First-principles data

- Ti3AlC2(0001)/RbMnF3(111) interface: r²SCAN+rVV10 (remark: this method failed a lab check: work of separation) work of separation 2.21 J/m²